Computed values

Calculations on V16Fe32Al15Si (space group Im-3m) with r2SCAN meta-GGA yield a unit cell volume (128 atoms) of 1443 Å³.
Calculations on ordered ZnSe0.8Te0.2 (space group R3m) with Stillinger-Weber (force field) yield a unit cell volume (hexagonal axes) of 720.6 Å³ and a number of atoms in the cell of 30.
With optB86b-vdW, we obtain for 3R-NbS2 (space group R3m) a unit cell volume (hexagonal axes) of 173.7 Å³ and a number of formula units Z of 3.
With r2SCAN+D3(BJ)-ATM, we obtain for Au3BaIn3 (space group Pmmn) a unit cell volume of 335.2 Å³, a number of formula units Z of 2 and a volume per atom of 23.94 Å³.